Ag2CdSiS4 (I-42m)
functional: r2SCAN
vibrational entropy (50 K): 56.0 J/(mol K)
vibrational entropy (100 K): 117.6 J/(mol K)
vibrational entropy (200 K): 212.8 J/(mol K)
vibrational entropy (298 K): 280.8 J/(mol K)
vibrational entropy (600 K): 412.0 J/(mol K)
vibrational entropy (1000 K): 512.0 J/(mol K)

FeN (iron mononitride) (#216)
functional: r2SCAN
vibrational entropy (100 K): 8.2 J/(mol K)
vibrational entropy (200 K): 23.2 J/(mol K)
vibrational entropy (298 K): 36.4 J/(mol K)
vibrational entropy (600 K): 66.2 J/(mol K)
vibrational entropy (1000 K): 90.4 J/(mol K)

ZnHgTe$_{2}$ (#31)
functional: r²SCAN+rVV10
vibrational entropy (50 K): 45.6 J/(mol K)
vibrational entropy (100 K): 92.0 J/(mol K)
vibrational entropy (200 K): 153.2 J/(mol K)
vibrational entropy (298 K): 191.2 J/(mol K)
vibrational entropy (600 K): 260.0 J/(mol K)
vibrational entropy (1000 K): 310.8 J/(mol K)

LiDyP$_{4}$O$_{12}$ (lithium dysprosium tetraphosphate) (#15)
functional: r2SCAN
vibrational entropy (50 K): 18 J/(mol K)
vibrational entropy (100 K): 68 J/(mol K)
vibrational entropy (200 K): 178 J/(mol K)
vibrational entropy (298 K): 275 J/(mol K)
vibrational entropy (600 K): 509 J/(mol K)
vibrational entropy (1000 K): 715 J/(mol K)

Ca2V3O8 (C2/m)
functional: r²SCAN+U
vibrational entropy (50 K): 9 J/(mol K)
vibrational entropy (100 K): 44 J/(mol K)
vibrational entropy (200 K): 139 J/(mol K)
vibrational entropy (298 K): 225 J/(mol K)
vibrational entropy (600 K): 417 J/(mol K)
vibrational entropy (1000 K): 575 J/(mol K)

TiP$_{2}$ (titanium diphosphide) (#62)
functional: r2SCAN
vibrational entropy (50 K): 1.2 J/(mol K)
vibrational entropy (100 K): 9.9 J/(mol K)
vibrational entropy (200 K): 37.5 J/(mol K)
vibrational entropy (298 K): 61.2 J/(mol K)
vibrational entropy (600 K): 109.2 J/(mol K)
vibrational entropy (1000 K): 146.4 J/(mol K)

SrAs$_{2}$O$_{6}$ (#162)
functional: r2SCAN
vibrational entropy (50 K): 9.0 J/(mol K)
vibrational entropy (100 K): 34.2 J/(mol K)
vibrational entropy (200 K): 92.7 J/(mol K)
vibrational entropy (298 K): 147.6 J/(mol K)
vibrational entropy (600 K): 275.4 J/(mol K)
vibrational entropy (1000 K): 382.5 J/(mol K)

ClO$_{2}$BF$_{4}$ (#9)
functional: r²SCAN+rVV10
vibrational entropy (50 K): 22.4 J/(mol K)
vibrational entropy (100 K): 64.0 J/(mol K)
vibrational entropy (200 K): 130.4 J/(mol K)
vibrational entropy (298 K): 180.8 J/(mol K)
vibrational entropy (600 K): 291.2 J/(mol K)
vibrational entropy (1000 K): 384.0 J/(mol K)

Ca(N$_{3}$)$_{2}$ (calcium azide) (#70)
functional: r2SCAN
vibrational entropy (50 K): 7.7 J/(mol K)
vibrational entropy (100 K): 35.7 J/(mol K)
vibrational entropy (200 K): 91.7 J/(mol K)
vibrational entropy (298 K): 134.4 J/(mol K)
vibrational entropy (600 K): 225.4 J/(mol K)
vibrational entropy (1000 K): 302.4 J/(mol K)

CaSeO$_{3}$ (calcium selenite) (#62)
functional: r2SCAN
vibrational entropy (50 K): 8.0 J/(mol K)
vibrational entropy (100 K): 29.5 J/(mol K)
vibrational entropy (200 K): 73.5 J/(mol K)
vibrational entropy (298 K): 109.0 J/(mol K)
vibrational entropy (600 K): 184.0 J/(mol K)
vibrational entropy (1000 K): 245.0 J/(mol K)

Nb2FeNiSn2 (I-42d)
functional: r2SCAN
vibrational entropy (50 K): 11.4 J/(mol K)
vibrational entropy (100 K): 49.2 J/(mol K)
vibrational entropy (200 K): 123.0 J/(mol K)
vibrational entropy (298 K): 176.4 J/(mol K)
vibrational entropy (600 K): 276.6 J/(mol K)
vibrational entropy (1000 K): 352.2 J/(mol K)

VNiF$_{6}$ (#2)
functional: r²SCAN+U
vibrational entropy (50 K): 10.4 J/(mol K)
vibrational entropy (100 K): 42.4 J/(mol K)
vibrational entropy (200 K): 114.4 J/(mol K)
vibrational entropy (298 K): 174.4 J/(mol K)
vibrational entropy (600 K): 298.4 J/(mol K)
vibrational entropy (1000 K): 396.8 J/(mol K)

ReO3Cl (P21/c)
functional: r²SCAN+rVV10
vibrational entropy (50 K): 26.0 J/(mol K)
vibrational entropy (100 K): 57.5 J/(mol K)
vibrational entropy (200 K): 106.0 J/(mol K)
vibrational entropy (298 K): 141.0 J/(mol K)
vibrational entropy (600 K): 214.0 J/(mol K)
vibrational entropy (1000 K): 273.5 J/(mol K)

As$_{2}$Se$_{3}$ (arsenic triselenide) (#2)
functional: r²SCAN+rVV10
vibrational entropy (50 K): 39.5 J/(mol K)
vibrational entropy (100 K): 86.5 J/(mol K)
vibrational entropy (200 K): 156.0 J/(mol K)
vibrational entropy (298 K): 202.0 J/(mol K)
vibrational entropy (600 K): 286.5 J/(mol K)
vibrational entropy (1000 K): 350.0 J/(mol K)
experiment: As2Se3 (phase not stated): standard entropy 46.5 cal/(mol K) (298 K)

Sr3V2O3S4 (P63)
functional: r2SCAN
vibrational entropy (50 K): 36 J/(mol K)
vibrational entropy (100 K): 112 J/(mol K)
vibrational entropy (200 K): 245 J/(mol K)
vibrational entropy (298 K): 341 J/(mol K)
vibrational entropy (600 K): 533 J/(mol K)
vibrational entropy (1000 K): 680 J/(mol K)

SnBeAg$_{2}$Se$_{4}$ (#82)
functional: r²SCAN+rVV10
vibrational entropy (50 K): 61.6 J/(mol K)
vibrational entropy (100 K): 135.2 J/(mol K)
vibrational entropy (200 K): 241.6 J/(mol K)
vibrational entropy (298 K): 312.8 J/(mol K)
vibrational entropy (600 K): 446.4 J/(mol K)
vibrational entropy (1000 K): 547.2 J/(mol K)

AlNbPd$_{2}$ (#123)
functional: r2SCAN
vibrational entropy (50 K): 10.0 J/(mol K)
vibrational entropy (100 K): 39.6 J/(mol K)
vibrational entropy (200 K): 91.2 J/(mol K)
vibrational entropy (298 K): 127.2 J/(mol K)
vibrational entropy (600 K): 194.0 J/(mol K)
vibrational entropy (1000 K): 244.4 J/(mol K)

CsNiC$_{2}$N$_{2}$Cl (#139)
functional: r2SCAN
vibrational entropy (50 K): 34.3 J/(mol K)
vibrational entropy (100 K): 78.4 J/(mol K)
vibrational entropy (200 K): 147.7 J/(mol K)
vibrational entropy (298 K): 198.8 J/(mol K)
vibrational entropy (600 K): 301.0 J/(mol K)
vibrational entropy (1000 K): 382.2 J/(mol K)

NaRb$_{7}$Si$_{8}$ (#205)
functional: r2SCAN
vibrational entropy (50 K): 142 J/(mol K)
vibrational entropy (100 K): 302 J/(mol K)
vibrational entropy (200 K): 518 J/(mol K)
vibrational entropy (298 K): 662 J/(mol K)
vibrational entropy (600 K): 930 J/(mol K)
vibrational entropy (1000 K): 1131 J/(mol K)

Zn$_{4}$CdSe$_{4}$S (#44)
functional: r2SCAN
vibrational entropy (50 K): 49 J/(mol K)
vibrational entropy (100 K): 134 J/(mol K)
vibrational entropy (200 K): 270 J/(mol K)
vibrational entropy (298 K): 361 J/(mol K)
vibrational entropy (600 K): 530 J/(mol K)
vibrational entropy (1000 K): 656 J/(mol K)

InTeO$_{3}$Cl (#14)
functional: r²SCAN+rVV10
vibrational entropy (50 K): 14.4 J/(mol K)
vibrational entropy (100 K): 46.2 J/(mol K)
vibrational entropy (200 K): 105.0 J/(mol K)
vibrational entropy (298 K): 150.0 J/(mol K)
vibrational entropy (600 K): 243.0 J/(mol K)
vibrational entropy (1000 K): 316.8 J/(mol K)

LaI$_{3}$ (lanthanum iodide) (#63)
functional: r²SCAN+rVV10
vibrational entropy (50 K): 42.0 J/(mol K)
vibrational entropy (100 K): 94.8 J/(mol K)
vibrational entropy (200 K): 158.8 J/(mol K)
vibrational entropy (298 K): 197.6 J/(mol K)
vibrational entropy (600 K): 266.8 J/(mol K)
vibrational entropy (1000 K): 317.6 J/(mol K)
experiment: standard entropy 213 J/(mol K) (orthorhombic)

BaCo$_{2}$P$_{2}$O$_{8}$ (#148)
functional: r²SCAN+U
vibrational entropy (50 K): 17 J/(mol K)
vibrational entropy (100 K): 62 J/(mol K)
vibrational entropy (200 K): 156 J/(mol K)
vibrational entropy (298 K): 237 J/(mol K)
vibrational entropy (600 K): 416 J/(mol K)
vibrational entropy (1000 K): 568 J/(mol K)

Rb2CuVS4 (Fddd)
functional: r²SCAN+rVV10
vibrational entropy (50 K): 43.2 J/(mol K)
vibrational entropy (100 K): 108.8 J/(mol K)
vibrational entropy (200 K): 208.0 J/(mol K)
vibrational entropy (298 K): 277.6 J/(mol K)
vibrational entropy (600 K): 409.6 J/(mol K)
vibrational entropy (1000 K): 509.6 J/(mol K)

maleevite (BaSi$_{2}$B$_{2}$O$_{8}$)
functional: r2SCAN
vibrational entropy (50 K): 12 J/(mol K)
vibrational entropy (100 K): 43 J/(mol K)
vibrational entropy (200 K): 110 J/(mol K)
vibrational entropy (298 K): 174 J/(mol K)
vibrational entropy (600 K): 335 J/(mol K)
vibrational entropy (1000 K): 482 J/(mol K)

orthorhombic neodymium manganite (NdMnO3)
functional: r²SCAN+U
vibrational entropy (50 K): 6.0 J/(mol K)
vibrational entropy (100 K): 23.5 J/(mol K)
vibrational entropy (200 K): 65.5 J/(mol K)
vibrational entropy (298 K): 101.5 J/(mol K)
vibrational entropy (600 K): 178.5 J/(mol K)
vibrational entropy (1000 K): 240.0 J/(mol K)

Ba3Pt4Al4 (Cmcm)
functional: r2SCAN
vibrational entropy (50 K): 91 J/(mol K)
vibrational entropy (100 K): 201 J/(mol K)
vibrational entropy (200 K): 353 J/(mol K)
vibrational entropy (298 K): 454 J/(mol K)
vibrational entropy (600 K): 640 J/(mol K)
vibrational entropy (1000 K): 779 J/(mol K)

SnCu$_{3}$Ba$_{4}$O$_{9}$ (#223)
functional: r2SCAN
vibrational entropy (50 K): 32 J/(mol K)
vibrational entropy (100 K): 122 J/(mol K)
vibrational entropy (200 K): 299 J/(mol K)
vibrational entropy (298 K): 435 J/(mol K)
vibrational entropy (600 K): 707 J/(mol K)
vibrational entropy (1000 K): 918 J/(mol K)

Cu$_{6}$SrP$_{2}$ (#123)
functional: r2SCAN
vibrational entropy (50 K): 37.8 J/(mol K)
vibrational entropy (100 K): 111.6 J/(mol K)
vibrational entropy (200 K): 230.4 J/(mol K)
vibrational entropy (298 K): 311.4 J/(mol K)
vibrational entropy (600 K): 462.6 J/(mol K)
vibrational entropy (1000 K): 576.0 J/(mol K)

Pd$_{5}$HfSi (#123)
functional: r2SCAN
vibrational entropy (50 K): 19.6 J/(mol K)
vibrational entropy (100 K): 74.9 J/(mol K)
vibrational entropy (200 K): 168.0 J/(mol K)
vibrational entropy (298 K): 231.7 J/(mol K)
vibrational entropy (600 K): 349.3 J/(mol K)
vibrational entropy (1000 K): 437.5 J/(mol K)

CsSCN (cesium thiocyanate) (#62)
functional: r²SCAN+rVV10
vibrational entropy (50 K): 29.6 J/(mol K)
vibrational entropy (100 K): 64.0 J/(mol K)
vibrational entropy (200 K): 108.4 J/(mol K)
vibrational entropy (298 K): 138.4 J/(mol K)
vibrational entropy (600 K): 197.2 J/(mol K)
vibrational entropy (1000 K): 244.0 J/(mol K)

C6H16Cl2N2 (P21/c)
functional: r²SCAN+rVV10
vibrational entropy (50 K): 34 J/(mol K)
vibrational entropy (100 K): 86 J/(mol K)
vibrational entropy (200 K): 169 J/(mol K)
vibrational entropy (298 K): 242 J/(mol K)
vibrational entropy (600 K): 432 J/(mol K)
vibrational entropy (1000 K): 645 J/(mol K)